Compound & Symmetry & Functional & Unit cell volume [Å³] & Number of atoms in the cell \\
\hline
PbSi$_{5}$C$_{6}$ & P3m1 & GFN1-xTB (tight binding) & 145.8 & 12 \\